{"formula": "ScHfTe4", "sg": "P2/m", "xc": "r2SCAN+D3(BJ)", "mean layer spacing [Å]": 6.617}